Simulation summary

[LAK] CsRbMgCrH6 (No. 156): unit cell volume = 170.1 Å³, number of formula units Z = 1
[DFT (PBEsol)] Sr4AgAu3Bi4 (No. 8): unit-cell volume = 680.8 Å³, number of atoms in the cell = 24
[r2SCAN+rVV10] NaSr2GdTe4 (No. 139): unit-cell volume (16 atoms) = 550.6 Å³
[RPBE] AuZn2SbO4 (No. 10): unit cell volume (Z = 1) = 120.5 Å³
[rVV10] Hf2VSe4Te2 (No. 156): unit cell volume = 235.4 Å³, number of formula units Z = 1
[PET-OMat-S (machine-learned potential)] ZnGeN2 (P21/c): unit cell volume (16 atoms) = 198.2 Å³
[r2SCAN meta-GGA] CaMgSn3O8 (No. 186): volume of the conventional unit cell = 344.8 Å³, number of formula units Z = 2, volume per atom = 13.26 Å³
[r2SCAN meta-GGA] Y5Te3 (No. 62): volume of the unit cell = 889.3 Å³, number of atoms in the cell = 32
[r2SCAN meta-GGA] YB2C2 (P4/mbm): volume of the unit cell = 101.9 Å³, number of atoms in the cell = 10
[DFT-LDA] Mg2HgO3 (No. 10): conventional cell volume = 131.3 Å³, number of formula units Z = 2, volume per atom = 10.94 Å³
[PET-OMat-S (machine-learned potential)] TiSiC2 (No. 186): volume of the unit cell (8 atoms) = 95.22 Å³, volume per atom = 11.90 Å³
[r2SCAN meta-GGA] SmPaO4 (No. 141): unit-cell volume (24 atoms) = 319.7 Å³